Calculated properties

We ran GGA-PBEsol on an O substitutional on F (O_F) in trigonal sodium tin fluoride Na2SnF6 (space group P-31m) (1 in 36) and found that its M_tot per cell is 1 μ_B and its largest on-site spin moment is 0.846 μ_B.